Simulation summary

When orthorhombic Ce$_{2}$MnN$_{3}$ in Immm, orthorhombic is calculated with r²SCAN, the elastic constant (C11) is 243 GPa, the elastic constant (C12) is 63.0 GPa, the elastic constant (C13) is 91.5 GPa, the elastic constant (C22) is 363 GPa, the elastic constant (C23) is 99.0 GPa and the elastic constant (C33) is 349 GPa. We ran HSE06 on interstitial Bi in kyawthuite (BiSbO4) in C2/c (remark: further charges may be stable) and found that its transition level above valence band (+5/+3) is 0.35 eV, its transition level below conduction band (+5/+3) is 3.95 eV, its transition level above valence band (+3/+1) is 3.20 eV and its transition level below conduction band (+3/+1) is 1.09 eV. When triclinic C$_{8}$H$_{10}$FeO$_{4}$ in P$\bar{1}$, triclinic is calculated with r²SCAN+rVV10, the effective density of valence states at 300 K is 1e+21 per cm³ and the distance to the next valence band of its spin is 0.91 eV. When monoclinic SrPbSiS$_{4}$ in P2$_{1}$/m, monoclinic is calculated with r²SCAN+rVV10, the formation energy is -1.29 eV/atom. When tetragonal CoSi$_{4}$O$_{10}$ in P4/ncc, tetragonal is calculated with HSE06+D3, the largest spin moment on one atom is 2.245 μB. When Y3GeS2 in Immm is calculated with r²SCAN, the formation energy is -1.94 eV/atom. We ran HISS on rhombohedral NiCoO$_{2}$ in R$\bar{3}$m, rhombohedral (+3.6% (0001) biaxial strain) and found that its lowest optical phonon at the zone centre (negative if imaginary) is 205.0 cm⁻¹. We ran DD-RSH-CAM on Al on Hf's site in HfZr3O8 in P1 and found that its transition level above valence band (+1/-1) is 2.08 eV and its transition level below conduction band (+1/-1) is 4.47 eV. We ran HISS+SOC on an atomically thin sheet of monoclinic Y$_{2}$OBr$_{2}$ in C2/m, monoclinic (1 ML) and found that its computed band gap is 0.54 eV. We ran r²SCAN0 on tetragonal Rb$_{2}$CdGeSe$_{4}$ in I$\bar{4}$, tetragonal (under +4.5% shear between [100] and [001]) and found that its computed band gap is 3.37 eV. We ran HSE06 + SOC on orthorhombic BaYAgSe$_{3}$ in Cmcm, orthorhombic and found that its undoped Seebeck coefficient (a, 900 K) is -339 μV/K, its undoped Seebeck coefficient (b, 900 K) is -186 μV/K and its undoped Seebeck coefficient (c, 900 K) is 274 μV/K. When the orthorhombic ReFeP (010) surface in Pnma, orthorhombic (film thickness 5.6 Å) is calculated with TM, the density of states within about 0.2 eV of the Fermi level is 0.867 states/eV per atom, the spin polarisation near the Fermi level is -16.50 % and the largest spin moment on one atom is 1.630 μB. When Pb/InAs(110) is calculated with r²SCAN with HSE06 band edges (remark: this method failed a lab check: a barrier's change between two contacts on one III–V crystal; this method failed a lab check: a barrier's change between two nitrides or other such compounds on Si or Ge), the electron barrier is -0.20 eV and the hole barrier is 0.45 eV. When a (0001) film of Co2AlGe2 (about 9 Å thick (on the ordered crystal's own axes)) is calculated with GGA-PBEsol, the lattice constant a is 4.029 Å, the mean distance to the nearest neighbour is 2.371 Å and the height between the outermost atoms is 7.899 Å. We ran r²SCAN+rVV10 on the C40 TaGe$_{2}$(0001)/orthorhombic As$_{2}$O$_{5}$(101) interface and found that its shortest distance across is 1.86 Å and its interface dipole is -1.17 eV. We ran r²SCAN on monoclinic RbNaTiO$_{3}$ in C2/c, monoclinic (calculated at 300 K) and found that its frequency below which heat is carried in 100 nm grains (50%) is 100 cm-1 and its frequency below which heat is carried in 100 nm grains (90%) is 462 cm-1. We ran r²SCAN on tetragonal Ir$_{2}$ZrAl in I4/mmm, tetragonal and found that its states at the Fermi level per eV per atom of its element (Ir 5d) is 0.17, its states at the Fermi level per eV per atom of its element (Zr 4d) is 0.19 and its states at the Fermi level per eV per atom of its element (Al 3p) is 0.14. We ran r²SCAN on tetragonal Zn$_{2}$GeSe$_{4}$ in I$\bar{4}$2m, tetragonal and found that its rms displacement at 298 K (Zn, c) is 0.115 Å, its rms displacement at 298 K (Zn, perpendicular to c) is 0.113 Å, its rms displacement at 298 K (Ge, c) is 0.087 Å, its rms displacement at 298 K (Ge, perpendicular to c) is 0.101 Å, its rms displacement at 298 K (Se, c) is 0.104 Å and its rms displacement at 298 K (Se, perpendicular to c) is 0.101 Å. When O on N's site in Mg3BiN in Pm-3m is calculated with DD-RSH-CAM, the transition level above valence band (+1/0) is 1.12 eV and the transition level below conduction band (+1/0) is 0.00 eV. When CB electrons in cubic strontium titanate in Pm$\bar{3}$m, cubic is calculated with r²SCAN + SOC, the Seebeck coefficient at 900 K (doping 1e+18 per cm³) is -757 μV/K, the Seebeck coefficient at 900 K (doping 1e+19 per cm³) is -558 μV/K, the Seebeck coefficient at 900 K (doping 1e+20 per cm³) is -361 μV/K and the Seebeck coefficient at 900 K (doping 1e+21 per cm³) is -174 μV/K. When monoclinic Ta$_{2}$VTe$_{4}$ in C2/m, monoclinic is calculated with r²SCAN, the states at Fermi level with spin-orbit coupling is 0.49 per eV per atom. We ran r²SCAN on cubic RhAsTe in P2$_{1}$3, cubic and found that its lowest optical phonon at the zone centre (negative if imaginary) is 105.4 cm⁻¹ and its birefringence (extraordinary less ordinary index) is 0.000. We ran r²SCAN on Fe3Al in Pm-3n and found that its plasma frequency is 5.40 eV, its rms Fermi velocity is 5.17 ×10⁵ m/s, its resistivity times mean free path is 10.6 ×10⁻¹⁶ Ω m² and its spin polarisation of current is 75 %. When rhombohedral Na$_{2}$TlCrBr$_{6}$ in R3, rhombohedral is calculated with r²SCAN+U+rVV10, the effective density of valence states at 300 K is 5e+20 per cm³, the distance to the next valence band of its spin is 0.47 eV and the distance to the valence top of the other spin is 0.03 eV.